1. LaTaO4 (C2/c): r2SCAN meta-GGA rms displacement of La along the a axis at 298 K 0.068 Å, √⟨u_b²⟩ of La at 298 K 0.068 Å, rms displacement of La along c at 298 K 0.072 Å, rms displacement of Ta along the a axis at 298 K 0.063 Å, √⟨u_b²⟩ of Ta at 298 K 0.068 Å, rms displacement of Ta along c at 298 K 0.058 Å
2. M-type HoTaO₄, O self-interstitial (Oᵢ): HSE06 hybrid DFT (remark: further charges may be stable; 4f levels left out) transition level (0/2+) above Ev 0.79 eV, transition level (0/2+) below Ec 4.93 eV, transition level (2-/0) above Ev 2.87 eV, transition level (2-/0) below Ec 2.84 eV
3. tetragonal SrZrO₃ (I4/mcm), Zr-site Al (AlZr): r²SCAN with HSE06 band edges (remark: The perfect crystal gains by a distortion that a defect or a carrier set off in another calculation, so it is probably unstable at 0 K, and these numbers are for the undistorted form) no. of unpaired e⁻ (charge +2) 1, no. of unpaired e⁻ (charge +1) 0.00, no. of unpaired e⁻ (charge 0) 1, no. of unpaired e⁻ (charge -1) 0.00
4. CrTeBr (C2/m): r²SCAN+rVV10 calculated VBM–CBM gap 0.57 eV
5. Ti₂SbSe₆ (C2/m): r²SCAN+rVV10 EFG Vzz (Ti) -1.76 ×10²¹ V/m², asymmetry parameter η of the Ti EFG tensor 0.25, Ti NQCC (absolute value) 10.5 MHz, highest zero-field quadrupole resonance frequency of the Ti nuclei 2.24 MHz, EFG Vzz (Sb) 4.23 ×10²¹ V/m², asymmetry parameter η of the Sb EFG tensor 0.33
6. BaMg₃Rh₂ (Cmcm): r2SCAN meta-GGA bare plasma frequency ωpl 2.74 eV, Fermi-surface rms average of vF 4.33 ×10⁵ m/s, product of resistivity and mean free path 30.8 ×10⁻¹⁶ Ω m², lowest plasma frequency ωp 2.41 eV, max. plasma freq. 3.06 eV, electrical resistivity times electron mean free path (ρ·λ) for transport along the best axis 25.5 ×10⁻¹⁶ Ω m²
7. Ba₃InSe₄Cl(110) surface (I4/mcm), terminated by a half-occupied layer of Ba₂Cl₂ over 2 Se: r²SCAN+rVV10 surface energy per unit area 0.59 J/m²
8. PdAu₂Ga₂ (C2/m): r2SCAN meta-GGA 11 component of the elastic stiffness tensor in Voigt notation 112 GPa, 12 component of the elastic stiffness tensor in Voigt notation 110 GPa, 13 component of the elastic stiffness tensor in Voigt notation 105 GPa, 22 component of the elastic stiffness tensor in Voigt notation 142 GPa, 23 component of the elastic stiffness tensor in Voigt notation 117 GPa, 33 component of the elastic stiffness tensor in Voigt notation 150 GPa
9. CuZnCoF₆ (C2/c), at 300 K: r²SCAN+U median MFP of heat-carrying phonons 13 nm, median speed of heat-carrying phonons 2.4 km s⁻¹, κ-weighted median phonon relaxation time 4.8 ps
10. CaAu₁₀Zn₂ (Fmmm): r2SCAN meta-GGA bare plasma frequency ωpl 5.31 eV, Fermi-surface rms average of vF 8.35 ×10⁵ m/s, product of resistivity and mean free path 15.2 ×10⁻¹⁶ Ω m², lowest plasma frequency ωp 5.05 eV, max. plasma freq. 5.51 eV, electrical resistivity times electron mean free path (ρ·λ) for transport along the best axis 13.5 ×10⁻¹⁶ Ω m²
11. Ba₂LaBiO₆ (C2/m), hole carriers: HSE06 + spin-orbit coupling Seebeck coefficient (1e+18 cm⁻³ doping, 900 K) 814 μV/K, Seebeck coefficient (1e+19 cm⁻³ doping, 900 K) 616 μV/K, Seebeck coefficient (1e+20 cm⁻³ doping, 900 K) 418 μV/K, Seebeck coefficient (1e+21 cm⁻³ doping, 900 K) 224 μV/K
12. Zr₂As₂SeS (Imm2): r2SCAN meta-GGA shear modulus 67.8 GPa, elastic modulus 167 GPa, Poisson coefficient 0.23, density 6.13 g cm⁻³, bulk modulus 101 GPa, A^U 0.39